quartz (silicon dioxide) (#154) / PBEsol / volume of the unit cell (9 atoms) 116.1 Å³
Co2Pt3 (I4/mmm) / r2SCAN / volume of the unit cell 137.5 Å³ / number of atoms in the cell 10
tetragonal AgZr4 (#139) / SG4 / unit cell volume (10 atoms) 211.8 Å³ / volume per atom 21.18 Å³
BaTiO3 (I4/m) / r2SCAN / cell volume V (Z = 8) 610.6 Å³